DFT results

At the DFT (PBEsol) level, rock-salt stannous selenide (space group Fm-3m) shows a volume of the unit cell (8 atoms) of 209.4 Å³. According to HSE06 hybrid DFT, Al7Sb (space group P-6m2) has a volume of the unit cell (Z = 1) of 144.8 Å³. At the r2SCAN meta-GGA level, AsB3In2Sb4 (space group R3m) shows a volume of the unit cell (hexagonal axes, Z = 3) of 693.2 Å³. According to r2SCAN meta-GGA, Lu3Si5 (space group P-62m) has a volume of the unit cell of 144.6 Å³ and a number of formula units Z of 1. According to DFT (PBE), δ-tungsten mononitride (space group P-6m2) has a volume of the unit cell of 20.75 Å³ and a number of atoms in the cell of 2. At the PBEsol+D3(BJ) level, Ga2Al4Sb3As3 (space group P3m1) shows a volume of the unit cell of 305.8 Å³, a number of atoms in the cell of 12 and a volume per atom of 25.49 Å³. According to r2SCAN meta-GGA, O3RhSr (space group P6_3/mmc) has a volume of the unit cell (Z = 2) of 131.0 Å³. According to DFT (PBEsol), Au3CoIn2Sn3 (space group P3m1) (remark: not the ground state) has a volume of the unit cell (9 atoms) of 200.9 Å³ and a volume per atom of 22.32 Å³. According to DFT-LDA, Al9NbTaW (space group Fmm2) has a volume of the unit cell of 723.2 Å³, a number of atoms in the cell of 48 and a volume per atom of 15.07 Å³. At the r2SCAN meta-GGA level, CaPdPtIn (space group F-43m) shows a volume of the unit cell of 302.7 Å³, a number of formula units Z of 4 and a volume per atom of 18.92 Å³. At the r2SCAN meta-GGA level, B2C2MgN2 (space group P-3m1) shows a volume of the unit cell of 46.76 Å³ and a number of formula units Z of 1. According to MACE-MPA-0 (machine-learned potential), AgNi4Sn (space group F-43m) has a volume of the unit cell (Z = 4) of 323.3 Å³ and a volume per atom of 13.47 Å³. At the r2SCAN meta-GGA level, GaTi4N3 (space group P63/mmc) shows a volume of the unit cell of 178.6 Å³ and a number of atoms in the cell of 16. According to PET-MAD-S 1.6 (machine-learned potential), MoW6 (space group Fmmm) has a volume of the unit cell of 445.8 Å³, a number of formula units Z of 4 and a volume per atom of 15.92 Å³. At the HSE06 hybrid DFT level, NaBi4Mg2O4F9 (space group Cmc21) shows a volume of the unit cell (80 atoms) of 1073 Å³. According to AM05, Al4Pd2Sc3 (space group P-6) has a volume of the unit cell of 157.7 Å³ and a number of formula units Z of 1. According to r2SCAN+rVV10, BiSb2Se5 (space group P6_3/mmc) has a volume of the unit cell of 440.8 Å³, a number of atoms in the cell of 16 and a volume per atom of 27.55 Å³. At the PET-OMat-S (machine-learned potential) level, α-cobalt metal (space group P6_3/mmc) shows a volume of the unit cell (2 atoms) of 21.58 Å³. According to DFT (PBEsol), Bi2Cd3 (space group Pn-3m) has a volume of the unit cell of 327.0 Å³ and a number of formula units Z of 2. At the DFT (PBEsol) level, Co6NbTa (space group P-6m2) shows a volume of the unit cell of 92.37 Å³, a number of formula units Z of 1 and a volume per atom of 11.55 Å³. According to r2SCAN meta-GGA, CdGa2SnAs4 (space group I-4) has a volume of the unit cell (16 atoms) of 405.8 Å³ and a volume per atom of 25.36 Å³. According to HISS, ScAg2In4 (space group P4/mmm) has a volume of the unit cell of 154.6 Å³ and a number of atoms in the cell of 7. At the DFT (PBEsol) level, NbPt3 (space group Pmmn) shows a volume of the unit cell of 122.8 Å³ and a number of formula units Z of 2. According to r2SCAN meta-GGA, As3BiGa4 (space group Amm2) has a volume of the unit cell of 398.9 Å³ and a number of atoms in the cell of 16. At the GFN1-xTB (tight binding) level, C2Ge2Si3Sn (space group P3m1) shows a volume of the unit cell (8 atoms) of 132.3 Å³ and a volume per atom of 16.53 Å³. At the SevenNet-0+D3(BJ) (machine-learned potential) level, Ge2HfO8Si (space group Immm) shows a volume of the unit cell (24 atoms) of 238.4 Å³. According to MEAM (force field), aluminium nitride (space group Fm-3m) has a volume of the unit cell (Z = 4) of 68.48 Å³ and a volume per atom of 8.560 Å³. At the PET-MAD-S 1.6 (machine-learned potential) level, Li (space group Im-3m) shows a volume of the unit cell of 42.73 Å³ and a number of atoms in the cell of 2. According to r2SCAN meta-GGA, P2Re2Si (space group P-4c2) has a volume of the unit cell (20 atoms) of 281.4 Å³ and a volume per atom of 14.07 Å³. According to SCAN, Ag2Li (space group P-3m1) has a volume of the unit cell (Z = 1) of 48.88 Å³. At the DFT (PBE) level, HfNbO4 (space group I4_1md) shows a volume of the unit cell (24 atoms) of 298.5 Å³. At the r2SCAN+rVV10 level, Bi2Pd2Sn (space group Cmc2_1) shows a volume of the unit cell (20 atoms) of 452.6 Å³.